DFT results

Ca4TeSe3 (Pm-3m); PBEsol; average linear thermal expansion coefficient at 300 K: 15.74 10⁻⁶/K; Grüneisen parameter at 300 K: 1.544; molar heat capacity at constant pressure and 300 K: 195.36 J/(mol K); entropy at 298.15 K: 294.96 J/(mol K)